PBEsol+DMFT run on orthorhombic VHf3Si4 in Pmmm, no. 47 finished: electronic heat capacity coefficient = 14.552 mJ/(mol K²)
r2SCAN run on monoclinic Mo4Nb5Ta2 in C2/m, no. 12 finished: energy above the convex hull = 0.0 meV per atom, atomization energy per atom = 6.55 eV atom⁻¹, DOS at E_F = 0.79 per eV per atom, band-structure Sommerfeld coefficient γ_band = 20.6 mJ/(mol K²), D_calc = 10.74 g/cm³, E_form (SOC) = -0.129 eV atom⁻¹
PBEsol+DMFT run on L12 NbRu3 in Pm-3m, +1.2% uniaxial strain along [110] finished: electronic heat capacity coefficient = 12.812 mJ/(mol K²)
r2SCAN run on rhombohedral RhPdO2 in R-3m, no. 166 finished: energy above the convex hull = 0.0 meV per atom, atomization energy per atom = 4.54 eV atom⁻¹, DOS at E_F = 0.15 per eV per atom, band-structure Sommerfeld coefficient γ_band = 1.36 mJ/(mol K²), D_calc = 8.33 g/cm³